| formula | space group | theory | remark | result |
|---|---|---|---|---|
| LaSb2 | P4/nmm | PBEsol | - | volume of the conventional unit cell (Z = 2) 175.1 Å³; volume per atom 29.18 Å³ |
| SnSe2 | R3m | vdW-DF2 | doubtful: it relaxed to a cell whose proportions differ from the given one's by over 8% | cell volume (hexagonal axes) 269.7 Å³; number of atoms in the cell 9; volume per atom 29.97 Å³ |
| Hf3Nb5S4 | No. 12 | r2SCAN | - | unit cell volume 878.9 Å³; number of atoms in the cell 48 |
| GaMg4Pt2Sn | No. 187 | mBEEF | - | conventional cell volume (Z = 1) 147.4 Å³ |